Computed values

| Formula | Space group | Functional | Orientation-averaged ρλ product [10⁻¹⁶ Ω m²] |
|---|---|---|---|
| AgCu | Pm-3m | DFT-PBEsol | 7.406 |